Simulation summary

Cr5B3 (space group I4/mcm)
functional: r2SCAN meta-GGA
constant-pressure heat capacity at 300 K: 152.8 J/(mol K)
gravimetric heat capacity (T = 300 K): 0.524 J/(g K)
electronic part of the specific heat: 4.0 J/(mol K)

Pd16S7 (space group I-43m)
functional: r2SCAN meta-GGA
constant-pressure heat capacity at 300 K: 554 J/(mol K)
gravimetric heat capacity (T = 300 K): 0.288 J/(g K)
electronic part of the specific heat: 9 J/(mol K)